compound & symmetry & theory & result \\
\hline
LiCu2Ge & Fm-3m & r²SCAN & volume of the conventional unit cell 198.6 Å³; number of atoms in the cell 16 \\
EuHfAs$_2$ & R$\bar{3}$m, no. 166 & r²SCAN & conventional cell volume (hexagonal axes, Z = 3) 280.3 Å³ \\
Ac$_2$ZnSn & Fm$\bar{3}$m, no. 225 & MACE-MPA-0 (machine-learned potential) & conventional cell volume 521.1 Å³; number of atoms in the cell 16; volume per atom 32.57 Å³ \\
ordered Ge$_{0.125}$Si$_{0.875}$ & R3m, no. 160 & CHGNet 0.3.0 (machine-learned potential) & unit cell volume (hexagonal axes, 24 atoms) 499.1 Å³; volume per atom 20.80 Å³ \\
ScNbNi$_2$Sn$_2$ & I$\bar{4}$2d, no. 122 & r²SCAN & unit cell volume 437.0 Å³; number of atoms in the cell 24; volume per atom 18.21 Å³ \\
CoFeB2 & Amm2 & GGA-PBEsol & cell volume V (Z = 2) 61.04 Å³ \\
EuMg$_2$La & Fm$\bar{3}$m, no. 225 & PET-OMat-S (machine-learned potential) & unit cell volume (16 atoms) 508.9 Å³ \\
Co$_3$Ni$_5$ & P$\bar{6}$m2, no. 187 & r²SCAN & conventional cell volume 84.64 Å³; number of atoms in the cell 8 \\
Ho6MnBi2 & P-62m & r²SCAN & unit cell volume 253.4 Å³; number of atoms in the cell 9; volume per atom 28.16 Å³ \\
Zr$_4$SnPN$_2$ & P$\bar{6}$m2, no. 187 & r²SCAN & cell volume 130.4 Å³; number of formula units Z 1 \\
InAlSSe & P3m1, no. 156 & PBE+D3(BJ) & unit cell volume 200.3 Å³; number of atoms in the cell 8 \\
KIrBi & P2$_1$3, no. 198 & r²SCAN & unit-cell volume (Z = 4) 380.2 Å³ \\
TiCr2Co9 & P4/mmm & MACE-MPA-0 (machine-learned potential) & cell volume V (Z = 1) 134.1 Å³ \\
Sr$_3$Ir$_2$O$_7$ & I4/mmm, no. 139 & MACE-MPA-0 (machine-learned potential) & volume of the unit cell (24 atoms) 328.3 Å³ \\
Ca2ZnRu2 & C2/m & HISS & cell volume 207.7 Å³; number of atoms in the cell 10; volume per atom 20.77 Å³ \\
Ca$_2$Ir$_2$Ge & Immm, no. 71 & r2SCAN+rVV10 & cell volume V (10 atoms) 201.6 Å³ \\
MnSn2F6 & C2/c & r2SCAN+U & unit cell volume (36 atoms) 649.8 Å³ \\
Sr$_4$TiGeO$_8$ & Cmmm, no. 65 & GGA-PBEsol & cell volume V (28 atoms) 367.7 Å³ \\
SmTaO4 & P2/c & r²SCAN & cell volume V 154.4 Å³; number of formula units Z 2 \\
NaFe$_2$Cl$_6$ & C2, no. 5 & r2SCAN+U+rVV10 & volume of the conventional unit cell 933.1 Å³; number of atoms in the cell 36 \\
Ca$_5$Ag$_3$ & I4/mcm, no. 140 & r2SCAN+rVV10 & unit cell volume (32 atoms) 930.2 Å³ \\
LaAuSe & P4/nmm, no. 129 & r2SCAN+rVV10 & cell volume V (Z = 2) 152.0 Å³ \\
beta-disodium disulfide & - & revTPSS & conventional cell volume (8 atoms) 179.1 Å³ \\
KTaVCl$_7$ & P4$_2$/mmc, no. 131 & r2SCAN+rVV10 & conventional cell volume 473.2 Å³; number of formula units Z 2 \\